tetragonal Sc5CoGa4 [P4/mmm] | MS-PBEl | electronic density of states near the Fermi level (within about 0.2 eV): 0.381 states/eV per atom | spin polarization near E_F: 17.35 % | maximum atom-resolved spin moment: 1.306 Bohr magnetons